Calculated properties

Within r2SCAN, Na₂AgP₂O₇ in C2/c is found to have a root-mean-square displacement of Na along one axis at 0 K of 0.065 Å, a root-mean-square displacement of Ag along one axis at 0 K of 0.042 Å, a root-mean-square displacement of P along one axis at 0 K of 0.044 Å and a root-mean-square displacement of O along one axis at 0 K of 0.062 Å.
Within r2SCAN, TlCuZrSe₃ in Cmcm is found to have a root-mean-square displacement of Tl along one axis at 0 K of 0.049 Å, a root-mean-square displacement of Cu along one axis at 0 K of 0.053 Å, a root-mean-square displacement of Zr along one axis at 0 K of 0.043 Å and a root-mean-square displacement of Se along one axis at 0 K of 0.043 Å.
Na₂PbI₄ in Cmmm was studied in r2SCAN+rVV10, where its root-mean-square displacement of Na along one axis at 0 K equals 0.080 Å, its root-mean-square displacement of Pb along one axis at 0 K equals 0.043 Å and its root-mean-square displacement of I along one axis at 0 K equals 0.049 Å.
Ca2LaTaN4 in Pmn21 was studied in r2SCAN, where its root-mean-square displacement of Ca along one axis at 0 K equals 0.047 Å, its root-mean-square displacement of La along one axis at 0 K equals 0.035 Å, its root-mean-square displacement of Ta along one axis at 0 K equals 0.029 Å and its root-mean-square displacement of N along one axis at 0 K equals 0.058 Å.
CaMg2Al2N4 in Cm was studied in r2SCAN, where its root-mean-square displacement of Ca along one axis at 0 K equals 0.049 Å, its root-mean-square displacement of Mg along one axis at 0 K equals 0.049 Å, its root-mean-square displacement of Al along one axis at 0 K equals 0.043 Å and its root-mean-square displacement of N along one axis at 0 K equals 0.053 Å.